Computed values

| Formula | Symmetry | System | Theory | Result |
|---|---|---|---|---|
| hexagonal BaCaPd$_4$In$_2$ | P-6m2 | - | r²SCAN | g(E$_F$) 0.42 per eV per atom |
| RuRhPtAl | F-43m | on the lattice of RuCoPtAl | GGA-PBEsol | average nearest-neighbor distance ⟨d$_{NN}$⟩ 2.585 Å; average Rh-site bond length (8 nearest neighbors) 2.585 Å |